DFT results

Ca2Pt9Al16 (space group Immm) by r²SCAN → avg. Bader vol. (Ca) 13.8 Å³, avg. Bader vol. (Pt) 34.6 Å³, avg. Bader vol. (Al) 7.0 Å³
YScRh (space group Pnma) by r²SCAN → mean net atomic charge of Y from Bader analysis 1.51 e, mean net atomic charge of Sc from Bader analysis 1.33 e, mean net atomic charge of Rh from Bader analysis -2.84 e